Task: estimate the r²SCAN result for BaPdIn4 (Cmcm, orthorhombic).
Answer: imaginary part of the dielectric constant due to interband transitions at 0.5 eV 97, imaginary part of the dielectric constant due to interband transitions at 0.75 eV 58, imaginary part of the dielectric constant due to interband transitions at 1 eV 47, imaginary part of the dielectric constant due to interband transitions at 1.25 eV 39, imaginary part of the dielectric constant due to interband transitions at 1.5 eV 29 and imaginary part of the dielectric constant due to interband transitions at 2 eV 15

Task: estimate the r²SCAN+rVV10 result for Ta2MoS6 (C2/m, monoclinic).
Answer: imaginary part of the dielectric constant due to interband transitions at 0.5 eV 9.9, imaginary part of the dielectric constant due to interband transitions at 0.75 eV 5.7, imaginary part of the dielectric constant due to interband transitions at 1 eV 6.9, imaginary part of the dielectric constant due to interband transitions at 1.25 eV 6.8, imaginary part of the dielectric constant due to interband transitions at 1.5 eV 6.3 and imaginary part of the dielectric constant due to interband transitions at 2 eV 8.4

Task: estimate the r²SCAN result for LaCu2GeN (Cmcm, orthorhombic).
Answer: imaginary part of the dielectric constant due to interband transitions at 3 eV 9.8 and imaginary part of the dielectric constant due to interband transitions at 5 eV 7.3

Task: estimate the r²SCAN result for Sr2PtAg (P21/m).
Answer: imaginary part of the dielectric constant due to interband transitions at 3 eV 8.7 and imaginary part of the dielectric constant due to interband transitions at 5 eV 3.1

Q: What does r²SCAN give for Zr3Rh5Si2 (P4/mbm, tetragonal)?
A: The imaginary part of the dielectric constant due to interband transitions at 0.5 eV is 42, the imaginary part of the dielectric constant due to interband transitions at 0.75 eV is 34, the imaginary part of the dielectric constant due to interband transitions at 1 eV is 27, the imaginary part of the dielectric constant due to interband transitions at 1.25 eV is 21, the imaginary part of the dielectric constant due to interband transitions at 1.5 eV is 18 and the imaginary part of the dielectric constant due to interband transitions at 2 eV is 18.

Q: What does r²SCAN give for CaPtZn2Ge (Imm2, orthorhombic)?
A: The imaginary part of the dielectric constant due to interband transitions at 3 eV is 7.6 and the imaginary part of the dielectric constant due to interband transitions at 5 eV is 6.9.

Task: estimate the r²SCAN result for Ba3Mg2Au4 (C2/m, monoclinic).
Answer: imaginary part of the dielectric constant due to interband transitions at 0.5 eV 52, imaginary part of the dielectric constant due to interband transitions at 0.75 eV 37, imaginary part of the dielectric constant due to interband transitions at 1 eV 32, imaginary part of the dielectric constant due to interband transitions at 1.25 eV 24, imaginary part of the dielectric constant due to interband transitions at 1.5 eV 21 and imaginary part of the dielectric constant due to interband transitions at 2 eV 12

Q: What does r²SCAN give for Mg5PdSn (P4/mmm, tetragonal)?
A: The imaginary part of the dielectric constant due to interband transitions at 0.5 eV is 59, the imaginary part of the dielectric constant due to interband transitions at 0.75 eV is 41, the imaginary part of the dielectric constant due to interband transitions at 1 eV is 23, the imaginary part of the dielectric constant due to interband transitions at 1.25 eV is 20, the imaginary part of the dielectric constant due to interband transitions at 1.5 eV is 20 and the imaginary part of the dielectric constant due to interband transitions at 2 eV is 18.

Q: What does r²SCAN+rVV10 give for Cs2HgI (Cmcm)?
A: The imaginary part of the dielectric constant due to interband transitions at 0.5 eV is 1.0, the imaginary part of the dielectric constant due to interband transitions at 0.75 eV is 1.4, the imaginary part of the dielectric constant due to interband transitions at 1 eV is 2.4, the imaginary part of the dielectric constant due to interband transitions at 1.25 eV is 2.9, the imaginary part of the dielectric constant due to interband transitions at 1.5 eV is 2.3 and the imaginary part of the dielectric constant due to interband transitions at 2 eV is 1.9.

Task: estimate the r²SCAN+rVV10 result for AuTe2S (P-1, triclinic).
Answer: imaginary part of the dielectric constant due to interband transitions at 0.5 eV 26, imaginary part of the dielectric constant due to interband transitions at 0.75 eV 21, imaginary part of the dielectric constant due to interband transitions at 1 eV 18, imaginary part of the dielectric constant due to interband transitions at 1.25 eV 16, imaginary part of the dielectric constant due to interband transitions at 1.5 eV 18 and imaginary part of the dielectric constant due to interband transitions at 2 eV 20

Task: estimate the r²SCAN result for TiTa2Nb2B6 (Cmmm, orthorhombic).
Answer: imaginary part of the dielectric constant due to interband transitions at 3 eV 15 and imaginary part of the dielectric constant due to interband transitions at 5 eV 12

Q: What does r²SCAN give for nickeline (nickel arsenide) (P6_3/mmc, hexagonal)?
A: The imaginary part of the dielectric constant due to interband transitions at 0.5 eV is 47, the imaginary part of the dielectric constant due to interband transitions at 0.75 eV is 42, the imaginary part of the dielectric constant due to interband transitions at 1 eV is 33, the imaginary part of the dielectric constant due to interband transitions at 1.25 eV is 28, the imaginary part of the dielectric constant due to interband transitions at 1.5 eV is 23 and the imaginary part of the dielectric constant due to interband transitions at 2 eV is 15.

Q: What does r²SCAN+rVV10 give for BiIn4SnSe8 (R3m, rhombohedral)?
A: The imaginary part of the dielectric constant due to interband transitions at 0.5 eV is 1.9, the imaginary part of the dielectric constant due to interband transitions at 0.75 eV is 4.8, the imaginary part of the dielectric constant due to interband transitions at 1 eV is 2.8, the imaginary part of the dielectric constant due to interband transitions at 1.25 eV is 5.2, the imaginary part of the dielectric constant due to interband transitions at 1.5 eV is 4.5 and the imaginary part of the dielectric constant due to interband transitions at 2 eV is 2.7.

Q: What does r²SCAN give for Mg3PdPt2 (Cmmm, orthorhombic)?
A: The imaginary part of the dielectric constant due to interband transitions at 0.5 eV is 50, the imaginary part of the dielectric constant due to interband transitions at 0.75 eV is 33, the imaginary part of the dielectric constant due to interband transitions at 1 eV is 28, the imaginary part of the dielectric constant due to interband transitions at 1.25 eV is 24, the imaginary part of the dielectric constant due to interband transitions at 1.5 eV is 20 and the imaginary part of the dielectric constant due to interband transitions at 2 eV is 13.

Task: estimate the r²SCAN result for C36 MgNi2 (P63/mmc).
Answer: imaginary part of the dielectric constant due to interband transitions at 3 eV 8.7 and imaginary part of the dielectric constant due to interband transitions at 5 eV 6.4

Task: estimate the r²SCAN result for Ca5Rh19P12 (P-62m).
Answer: imaginary part of the dielectric constant due to interband transitions at 0.5 eV 62, imaginary part of the dielectric constant due to interband transitions at 0.75 eV 39, imaginary part of the dielectric constant due to interband transitions at 1 eV 26, imaginary part of the dielectric constant due to interband transitions at 1.25 eV 25, imaginary part of the dielectric constant due to interband transitions at 1.5 eV 23 and imaginary part of the dielectric constant due to interband transitions at 2 eV 23

Q: What does r²SCAN give for Sr2Pd2Cu (Immm, orthorhombic)?
A: The imaginary part of the dielectric constant due to interband transitions at 3 eV is 8.9 and the imaginary part of the dielectric constant due to interband transitions at 5 eV is 4.9.

Task: estimate the r²SCAN+rVV10 result for MgInAs (R-3m).
Answer: imaginary part of the dielectric constant due to interband transitions at 3 eV 16 and imaginary part of the dielectric constant due to interband transitions at 5 eV 7.7

Task: estimate the r²SCAN result for UTc2Cu (P4/mmm, tetragonal).
Answer: imaginary part of the dielectric constant due to interband transitions at 0.5 eV 54, imaginary part of the dielectric constant due to interband transitions at 0.75 eV 70, imaginary part of the dielectric constant due to interband transitions at 1 eV 62, imaginary part of the dielectric constant due to interband transitions at 1.25 eV 48, imaginary part of the dielectric constant due to interband transitions at 1.5 eV 47 and imaginary part of the dielectric constant due to interband transitions at 2 eV 34

Task: estimate the r²SCAN result for IrCuZn (P3m1, trigonal).
Answer: imaginary part of the dielectric constant due to interband transitions at 0.5 eV 8.3, imaginary part of the dielectric constant due to interband transitions at 0.75 eV 14, imaginary part of the dielectric constant due to interband transitions at 1 eV 31, imaginary part of the dielectric constant due to interband transitions at 1.25 eV 40, imaginary part of the dielectric constant due to interband transitions at 1.5 eV 30 and imaginary part of the dielectric constant due to interband transitions at 2 eV 30

Task: estimate the r²SCAN result for V4CrCo (P4/mmm, tetragonal).
Answer: imaginary part of the dielectric constant due to interband transitions at 0.5 eV 74, imaginary part of the dielectric constant due to interband transitions at 0.75 eV 50, imaginary part of the dielectric constant due to interband transitions at 1 eV 33, imaginary part of the dielectric constant due to interband transitions at 1.25 eV 36, imaginary part of the dielectric constant due to interband transitions at 1.5 eV 37 and imaginary part of the dielectric constant due to interband transitions at 2 eV 29

Q: What does r²SCAN give for RuPt (P4/nmm, tetragonal)?
A: The imaginary part of the dielectric constant due to interband transitions at 0.5 eV is 147, the imaginary part of the dielectric constant due to interband transitions at 0.75 eV is 135, the imaginary part of the dielectric constant due to interband transitions at 1 eV is 104, the imaginary part of the dielectric constant due to interband transitions at 1.25 eV is 68, the imaginary part of the dielectric constant due to interband transitions at 1.5 eV is 60 and the imaginary part of the dielectric constant due to interband transitions at 2 eV is 34.

Task: estimate the r²SCAN result for Zr3Hg (Pm-3n, cubic).
Answer: imaginary part of the dielectric constant due to interband transitions at 0.5 eV 58, imaginary part of the dielectric constant due to interband transitions at 0.75 eV 87, imaginary part of the dielectric constant due to interband transitions at 1 eV 62, imaginary part of the dielectric constant due to interband transitions at 1.25 eV 44, imaginary part of the dielectric constant due to interband transitions at 1.5 eV 46 and imaginary part of the dielectric constant due to interband transitions at 2 eV 21

Q: What does r²SCAN give for CaCu3Si2 (C2/m, monoclinic)?
A: The imaginary part of the dielectric constant due to interband transitions at 3 eV is 9.5 and the imaginary part of the dielectric constant due to interband transitions at 5 eV is 7.4.